Computed values

Within r2SCAN+U, kusachiite (Bi$_{2}$CuO$_{4}$) is found to have a mass per unit volume of 8.57 g/cc and an energy relative to competing phases of -29 meV per atom. In the lab, it shows a density of 8.56 g/cm³.